| Formula | Symmetry | Method | Result |
|---|---|---|---|
| hcp Re | P63/mmc | PBEsol | volume of the unit cell (2 atoms) 29.12 Å³ |
| monoclinic Li3GaF6 | C2/m | PBEsol | volume of the unit cell 204.2 Å³; number of formula units Z 2 |
| rhombohedral SrCd(CN2)2 | R-3m | HSE06 | volume of the unit cell (hexagonal axes) 364.6 Å³; number of formula units Z 3; volume per atom 15.19 Å³ |
| Na2Th3Te6 | C2/m | r²SCAN+rVV10 | volume of the unit cell 757.7 Å³; number of formula units Z 2 |